DFT results

With DFT (r2SCAN), we obtain for SrCaZnSi3 in Fmmm a mean Bader charge (Sr) of 1.32 e, a mean Bader charge (Ca) of 1.39 e, a mean Bader charge (Zn) of -0.35 e and a mean Bader charge (Si) of -0.79 e. Calculations on Ti2S2TeSe in Pmc21 (on the lattice of Sn2S2TeSe) with HSE06+D3(BJ) yield a calculated smallest direct gap of 0.765 eV. With r²SCAN+rVV10, we obtain for the (101) surface of MgCdGe2As4 in I-4 (ending in half a plane of As over Cd and, on the other side, ending in half a plane of As over Mg) a mean surface energy of 0.82 J/m², an empty surface states below conduction bottom of 0.45 eV and a mean tensile surface stress averaged over directions of 2.1 N/m. With DFT (r2SCAN), we obtain for CaY2RhO6 in P2_1/c, no. 14 (remark: has imaginary modes; without LO-TO splitting) a top optical phonon of 653 cm-1.